{"formula": "yavapaiite-type SrGeP2O8", "sg": "C2/m", "case": "(001) biaxial strain, ε = -2.4%", "xc": "r2SCAN", "longest distance from P to its first shell of neighbours [Å]": 1.544, "strain normal to the (001) plane [%]": 1.340}